## potassium red bronze (KMo3O9)
PBE+U results
volume of the conventional unit cell: 783.1 Å³
number of atoms in the cell: 52

## Cu1 P2 Zr1 (space group P4/nmm)
DFT-LDA results
volume of the conventional unit cell (Z = 2): 115.4 Å³

## zinc-blende magnesium selenide
WC results
volume of the conventional unit cell: 209.6 Å³
number of formula units Z: 4
volume per atom: 26.19 Å³

## Ir1 O6 Re2 (space group P42/mnm)
r2SCAN meta-GGA results
volume of the conventional unit cell (Z = 2): 195.3 Å³

## Nb (space group Im-3m)
optB86b-vdW results
volume of the conventional unit cell: 35.95 Å³
number of atoms in the cell: 2
volume per atom: 17.98 Å³

## Cu1 Pd1 Pt1 Sn1 (space group I-4m2)
r2SCAN meta-GGA results
volume of the conventional unit cell: 123.3 Å³
number of atoms in the cell: 8

## Au1 Pd1 Sc1 Sn1 (space group F-43m)
r2SCAN meta-GGA results
volume of the conventional unit cell: 294.9 Å³
number of formula units Z: 4
volume per atom: 18.43 Å³

## cesium arsenide (space group Fm-3m)
DFT-LDA results
volume of the conventional unit cell (Z = 4): 612.9 Å³
volume per atom: 38.31 Å³